[DFT (PBE)] IrNiC [Fdd2]: cell volume V (48 atoms) = 542.9 Å³
[r2SCAN meta-GGA] TiNbAlC [P63mc]: cell volume (8 atoms) = 113.3 Å³
[PET-OMAD-S (machine-learned potential)] Sc8C4S2TeSe [Imm2]: cell volume V = 506.2 Å³, number of formula units Z = 2, volume per atom = 15.82 Å³
[r2SCAN+U] Ba3YTi2O8 [P-1]: unit-cell volume = 432.0 Å³, number of formula units Z = 2
[optB86b-vdW] tantalum ditelluride (TaTe2) [R-3c]: volume of the unit cell (hexagonal axes) = 3547 Å³, number of formula units Z = 42, volume per atom = 28.15 Å³
[r2SCAN+rVV10] Y4CoPd3Sb4 [P-43m]: unit cell volume (12 atoms) = 274.9 Å³
[r2SCAN meta-GGA] Y5ScRh3Pd3 [Imm2]: unit cell volume (24 atoms) = 482.0 Å³, volume per atom = 20.08 Å³
[DFT (PBE)] Lu2CuSi3 [Fmmm]: unit-cell volume (48 atoms) = 851.5 Å³
[r2SCAN meta-GGA] NaC6H3O4N2·2H2O [P-1]: unit cell volume (Z = 2) = 444.0 Å³
[r2SCAN meta-GGA] LaNiH3 [Cmcm]: unit cell volume = 223.4 Å³, number of atoms in the cell = 20
[r2SCAN meta-GGA] Ni3BAs [C2/m]: unit cell volume (20 atoms) = 216.6 Å³
[rigid-ion Morse (force field)] titanium dioxide (TiO2) [P3221]: cell volume V = 172.6 Å³, number of atoms in the cell = 9
[r2SCAN+rVV10] La2ThSe5 [Pnma]: cell volume V = 867.5 Å³, number of atoms in the cell = 32
[r2SCAN meta-GGA] TiAlC2 [P4/mmm]: unit cell volume = 39.90 Å³, number of formula units Z = 1
[DFT (PBEsol)] HgZn3SSe3 [Cm]: cell volume V = 367.2 Å³, number of formula units Z = 2, volume per atom = 22.95 Å³
[MACE-MPA-0 (machine-learned potential)] Ge3SnSi2N8 [Pm]: unit-cell volume (14 atoms) = 176.4 Å³, volume per atom = 12.60 Å³
[DFT (PBEsol)] Fe3Mn5Pt8 [Amm2] (remark: not the ground state): unit cell volume = 446.8 Å³, number of atoms in the cell = 32, volume per atom = 13.96 Å³
[r2SCAN meta-GGA] KNbN2 [Fd-3m]: unit-cell volume = 690.7 Å³, number of formula units Z = 8
[DFT-LDA] Al3P2As [Imm2]: unit cell volume = 249.8 Å³, number of formula units Z = 2
[MACE-MPA-0 (machine-learned potential)] NaCl-type potassium iodide: cell volume V (Z = 4) = 368.4 Å³, volume per atom = 46.05 Å³
[HSE06 hybrid DFT] chalcopyrite cadmium germanium phosphide: unit cell volume = 359.7 Å³, number of atoms in the cell = 16
[HSE06 hybrid DFT] CaHOF [R3m]: volume of the conventional unit cell (hexagonal axes, 12 atoms) = 166.6 Å³
[HSE06 hybrid DFT] HfTaVC2 [C2]: volume of the unit cell (Z = 2) = 129.1 Å³
[DFT (PBEsol)] TeSe3O12 [P2]: unit cell volume = 179.3 Å³, number of atoms in the cell = 16